Calculations on Zr₂TiFe₄As₄ (space group No. 6) with r2SCAN yield a Zr 4d PDOS per atom integrated over occupied states of 3.3, a DOS-weighted average of E − EF over occupied Zr 4d states of -2.81 eV, a Ti 3d PDOS per atom integrated over occupied states of 3.0, a DOS-weighted average of E − EF over occupied Ti 3d states of -2.29 eV, a Fe 3d PDOS per atom integrated over occupied states of 6.7 and a DOS-weighted average of E − EF over occupied Fe 3d states of -2.82 eV.
Calculations on Y₅Ru₄Ga (space group No. 123) with r2SCAN yield a Ga 4p PDOS per atom integrated over occupied states of 2.2 and a DOS-weighted average of E − EF over occupied Ga 4p states of -1.85 eV.
With r2SCAN, we obtain for Ba₃ZnGe₃ (space group No. 12) a Ge 4p PDOS per atom integrated over occupied states of 3.7 and a DOS-weighted average of E − EF over occupied Ge 4p states of -2.09 eV.
With r2SCAN, we obtain for ZrWAl (space group R-3m) a Zr 4d PDOS per atom integrated over occupied states of 3.0, a DOS-weighted average of E − EF over occupied Zr 4d states of -1.76 eV, a W 5d PDOS per atom integrated over occupied states of 5.0, a DOS-weighted average of E − EF over occupied W 5d states of -2.26 eV, an Al 3p PDOS per atom integrated over occupied states of 2.4 and a DOS-weighted average of E − EF over occupied Al 3p states of -3.17 eV.
Calculations on Ca₂ZnP (space group No. 38) with r2SCAN yield a Zn 3d PDOS per atom integrated over occupied states of 10, a DOS-weighted average of E − EF over occupied Zn 3d states of -7.60 eV, a P 3p PDOS per atom integrated over occupied states of 4.9 and a DOS-weighted average of E − EF over occupied P 3p states of -3.02 eV.
Calculations on BaLa₄In₅ (space group No. 123) with r2SCAN yield a Ba 5p PDOS per atom integrated over occupied states of 5.9, a DOS-weighted average of E − EF over occupied Ba 5p states of -14.14 eV, a La 5d PDOS per atom integrated over occupied states of 2.2, a DOS-weighted average of E − EF over occupied La 5d states of -1.80 eV, a La 4f PDOS per atom integrated over occupied states of 0.1 and a DOS-weighted average of E − EF over occupied La 4f states of -0.98 eV.
Calculations on tau7-Fe₂Al₃Si₃ with r2SCAN yield a Fe 3d PDOS per atom integrated over occupied states of 7.2, a DOS-weighted average of E − EF over occupied Fe 3d states of -2.04 eV, an Al 3p PDOS per atom integrated over occupied states of 2.1, a DOS-weighted average of E − EF over occupied Al 3p states of -5.04 eV, a Si 3p PDOS per atom integrated over occupied states of 2.8 and a DOS-weighted average of E − EF over occupied Si 3p states of -4.62 eV.
With r2SCAN, we obtain for MgZn(TeO3)2 (space group C2/c) an O 2p PDOS per atom integrated over occupied states of 5.1 and an O 2p-band center vs. VBM (occupied states) of -2.93 eV.
Calculations on Na2SnCl6 (space group P21/c) with r2SCAN+rVV10 yield a Sn 5s PDOS per atom integrated over occupied states of 1.0, a Sn 5s-band center vs. VBM (occupied states) of -7.49 eV, a Sn 5p PDOS per atom integrated over occupied states of 1.8, a Cl 3p PDOS per atom integrated over occupied states of 5.5 and a Cl 3p-band center vs. VBM (occupied states) of -1.21 eV.
Calculations on LuTiO₃ perovskite with r2SCAN+U yield an O 2p PDOS per atom integrated over occupied states of 5.0 and an O 2p-band center vs. VBM (occupied states) of -5.06 eV.
Calculations on Cs₂CaZnBi₂ (space group No. 72) with r2SCAN+rVV10 yield a Cs 5p PDOS per atom integrated over occupied states of 6.0, a Cs 5p-band center vs. VBM (occupied states) of -9.52 eV, a Zn 3d PDOS per atom integrated over occupied states of 10, a Zn 3d-band center vs. VBM (occupied states) of -6.66 eV, a Bi 6s PDOS per atom integrated over occupied states of 1.8 and a Bi 6s-band center vs. VBM (occupied states) of -9.87 eV.
Calculations on Mg₂Pd₂Zn (space group No. 71) with r2SCAN yield a Pd 4d PDOS per atom integrated over occupied states of 9.6, a DOS-weighted average of E − EF over occupied Pd 4d states of -3.29 eV, a Zn 3d PDOS per atom integrated over occupied states of 10 and a DOS-weighted average of E − EF over occupied Zn 3d states of -7.37 eV.